crystal & case & functional & remark & result \\
\hline
non-crystalline Y–O (40 at.% Y and 60 at.% O) & interstitial C, mean of the individual site values & hybrid DFT (HSE06) & this method missed its lab check; a learned potential made the glass & unrelaxed charge transition level from E_VBM, -1 → 0 in the -1 geometry 2.13 eV; unrelaxed charge transition level, energy below E_CBM, -1 → 0 in the -1 geometry 3.02 eV; unrelaxed charge transition level from E_VBM, -1 → -2 in the -1 geometry 4.92 eV; unrelaxed charge transition level, energy below E_CBM, -1 → -2 in the -1 geometry 0.24 eV; unrelaxed charge transition level from E_VBM, -2 → -1 in the -2 geometry 2.44 eV; unrelaxed charge transition level, energy below E_CBM, -2 → -1 in the -2 geometry 2.72 eV \\
non-crystalline Si–O (33.3 at.% Si and 66.7 at.% O) & Sn-for-Si substitution, mean of the individual site values & hybrid DFT (HSE06) & this method missed its lab check; a learned potential made the glass; HSE06 spreads holes too much in silica; often inside a band & unrelaxed charge transition level from E_VBM, -1 → -2 in the -1 geometry 7.77 eV; unrelaxed charge transition level, energy below E_CBM, -1 → -2 in the -1 geometry -0.28 eV \\
amorphous HfO2 & interstitial F, mean over sites & hybrid DFT (HSE06) & this method missed its lab check; a learned potential made the glass & unrelaxed charge transition level from E_VBM, 0 → -1 in the 0 geometry 2.64 eV; unrelaxed charge transition level, energy below E_CBM, 0 → -1 in the 0 geometry 3.00 eV \\
non-crystalline Al–Mg–O (28.6 at.% Al, 14.3 at.% Mg and 57.1 at.% O) & Ti-for-Mg substitution, mean of the individual site values & hybrid DFT (HSE06) & this method missed its lab check; a learned potential made the glass & unrelaxed charge transition level from E_VBM, +2 → +1 in the +2 geometry 4.24 eV; unrelaxed charge transition level, energy below E_CBM, +2 → +1 in the +2 geometry 0.93 eV; unrelaxed charge transition level from E_VBM, +1 → +2 in the +1 geometry 1.07 eV; unrelaxed charge transition level, energy below E_CBM, +1 → +2 in the +1 geometry 4.11 eV; unrelaxed charge transition level from E_VBM, 0 → +1 in the 0 geometry 2.80 eV; unrelaxed charge transition level, energy below E_CBM, 0 → +1 in the 0 geometry 2.37 eV \\
non-crystalline Al–Hf–O (25 at.% Al, 12.5 at.% Hf and 62.5 at.% O) & I-for-O substitution, mean of the individual site values & hybrid DFT (HSE06) & this method missed its lab check; a learned potential made the glass; only 1 of 6 sites gave a value & unrelaxed charge transition level from E_VBM, +1 → 0 in the +1 geometry 5.40 eV; unrelaxed charge transition level, energy below E_CBM, +1 → 0 in the +1 geometry 0.11 eV \\
non-crystalline Si–N–O (40 at.% Si, 40 at.% N and 20 at.% O) & interstitial Fe, mean of the individual site values & hybrid DFT (HSE06) & this method missed its lab check in oxides; a learned potential made the glass; often inside a band & unrelaxed charge transition level from E_VBM, +1 → +2 in the +1 geometry 0.28 eV; unrelaxed charge transition level, energy below E_CBM, +1 → +2 in the +1 geometry 4.40 eV \\
non-crystalline In–Ga–Zn–O (14.3 at.% In, 14.3 at.% Ga, 14.3 at.% Zn and 57.1 at.% O) & Ce-for-In substitution, mean of the individual site values & hybrid DFT (HSE06) & this method missed its lab check; a learned potential made the glass & unrelaxed charge transition level from E_VBM, 0 → +1 in the 0 geometry 1.03 eV; unrelaxed charge transition level, energy below E_CBM, 0 → +1 in the 0 geometry 1.64 eV \\
amorphous Al2O3 & interstitial F, mean over sites & hybrid DFT (HSE06) & this method missed its lab check; a learned potential made the glass & unrelaxed charge transition level from E_VBM, 0 → -1 in the 0 geometry 3.41 eV; unrelaxed charge transition level, energy below E_CBM, 0 → -1 in the 0 geometry 2.08 eV \\
non-crystalline La–Hf–O (18.2 at.% La, 18.2 at.% Hf and 63.6 at.% O) & S-for-O substitution, mean of the individual site values & hybrid DFT (HSE06) & this method missed its lab check; a learned potential made the glass; often inside a band & unrelaxed charge transition level from E_VBM, +1 → +2 in the +1 geometry -0.16 eV; unrelaxed charge transition level, energy below E_CBM, +1 → +2 in the +1 geometry 5.49 eV \\
amorphous ZrO2 & C on Zr's site, mean over sites & hybrid DFT (HSE06) & this method missed its lab check; a learned potential made the glass; only 3 of 6 sites gave a value & unrelaxed charge transition level from E_VBM, -1 → 0 in the -1 geometry 2.97 eV; unrelaxed charge transition level, energy below E_CBM, -1 → 0 in the -1 geometry 2.26 eV \\